{"formula": "Li4SmCu2As3", "sg": "R3m", "case": "temperature: 300", "xc": "Boltzmann equation in PET-OMat, on a structure that the potential relaxed and DFT didn't", "fractional contribution of the wave-like channel to κph at T = 300 K from the BTE using a machine-learning potential (MLP) [%]": 5, "proportion of heat-carrying phonon scattering due to 4-phonon interactions at 300 K (Peierls-Boltzmann equation, machine-learning force field) [%]": 13, "mean free path above which phonons carry half of the heat at 300 K (Boltzmann transport, machine-learned potential) [nm]": 18.0}
{"formula": "Cs2OsO4F2", "sg": "Cm", "case": "temperature: 300", "xc": "Boltzmann equation in PET-MAD, on a structure that the potential relaxed and DFT didn't", "fractional contribution of the wave-like channel to κph at T = 300 K from the BTE using a machine-learning potential (MLP) [%]": 18, "proportion of heat-carrying phonon scattering due to 4-phonon interactions at 300 K (Peierls-Boltzmann equation, machine-learning force field) [%]": 19, "mean free path above which phonons carry half of the heat at 300 K (Boltzmann transport, machine-learned potential) [nm]": 6.5}
{"formula": "LiP2", "sg": "C2/m", "case": "temperature: 300", "xc": "Boltzmann equation in PET-MAD, on a structure that the potential relaxed and DFT didn't", "fractional contribution of the wave-like channel to κph at T = 300 K from the BTE using a machine-learning potential (MLP) [%]": 3, "proportion of heat-carrying phonon scattering due to 4-phonon interactions at 300 K (Peierls-Boltzmann equation, machine-learning force field) [%]": 13, "mean free path above which phonons carry half of the heat at 300 K (Boltzmann transport, machine-learned potential) [nm]": 32.5}
{"formula": "NaCo2AuO4", "sg": "P-6m2", "case": "temperature: 300", "xc": "Boltzmann equation in PET-MAD, on a structure that the potential relaxed and DFT didn't", "fractional contribution of the wave-like channel to κph at T = 300 K from the BTE using a machine-learning potential (MLP) [%]": 0.0, "proportion of heat-carrying phonon scattering due to 4-phonon interactions at 300 K (Peierls-Boltzmann equation, machine-learning force field) [%]": 7, "mean free path above which phonons carry half of the heat at 300 K (Boltzmann transport, machine-learned potential) [nm]": 48.6}